First-principles data

HSE06 predicts that NbSnPtS6 [R3, no. 146] has a calculated band-gap energy of 0.0 eV.
r²SCAN + SOC predicts that Sc2MnIr3 [P63/mmc] has an orbital moment per Sc atom (M ∥ c) of -0.004 μ_B and a m_orb(Mn) for M ∥ [120] of 0.085 μ_B.
r²SCAN predicts that hydrogen at an interstitial site in SC16 GaAs has an interstitial hydrogen binding energy of -0.92 eV, an effective volume of one added hydrogen atom of 1.3 Å^3 and a change in the cell's net magnetic moment due to a single hydrogen interstitial of 0.00 μ_B.
r²SCAN predicts that MnAlN2 [I-42d, no. 122] has a volume per atom of 11 Å³/atom.